{"compound": "monoclinic barium metatantalate", "space_group": "#12", "method": "MACE-MPA-0 (machine-learned potential)", "unit cell volume (Z = 2) [Å³]": 290.6, "volume per atom [Å³]": 16.14}
{"compound": "trigonal In2Mn3O9Sc", "space_group": "#165", "method": "PBE+U", "conventional cell volume [Å³]": 357.3, "number of formula units Z": 2, "volume per atom [Å³]": 11.91}